Computed values

HSE06 run on CaMnP2O7 in P-1 finished: computed Eg = 5.8 eV
r2SCAN run on L21 Cu₂ZrAl finished: 1D u_rms(Cu) at 298 K = 0.103 Å, 1D u_rms(Zr) at 298 K = 0.078 Å, 1D u_rms(Al) at 298 K = 0.078 Å
r2SCAN run on lanthanum platinum germanide (LaPt₅Ge₂) in Immm finished: optical reflectivity R at 450 nm = 49 %, optical reflectivity R at 550 nm = 52 %, optical reflectivity R at 633 nm = 54 %, optical reflectivity R at 650 nm = 54 %
r2SCAN run on potassium iridium sulfide (KIrS₂) in R3m finished: softest optical mode frequency at q = 0 (negative if unstable) = 106.8 cm-1